Calculated properties

Li2YSbTe2Se2 in P2/m by GGA-PBEsol -> ΔH_f -1.0 eV per atom